{"compound": "In2WN4", "space_group": "Imma", "method": "r2SCAN", "unit cell volume (Z = 8) [Å³]": 734.2}
{"compound": "Mg2ZnTe3", "space_group": "P-3m1", "method": "PBEsol", "unit cell volume [Å³]": 148.8, "number of formula units Z": 1}